crystal  space group  case  functional  remark  defect formation energy [eV]
oP10-CrB$_{4}$  -  neutral v$_{\mathrm{Cr}}$, Cr-rich  DFT (r2SCAN)  -  4.34
monoclinic As2 In5 N2 P1  Cm  neutral v$_{\mathrm{As}}$ (site 2 of 2), pure-element reservoirs, 30-atom supercell  DFT (LDA)  doubtful: it includes the strain energy of another functional's geometry  1.24
tetragonal Al12 Ga3 Zn1  P4/mmm  neutral v$_{\mathrm{Al}}$ (site 1 of 5), pure-element reservoirs, 32-atom supercell  DFT-PBEsol  doubtful  0.38
tetragonal Ag1 Mg1 Sn1  I4/mmm  neutral v$_{\mathrm{Mg}}$, pure-element reservoirs, 30-atom supercell  r²SCAN+SOC  doubtful: it includes the strain energy of another functional's geometry  0.87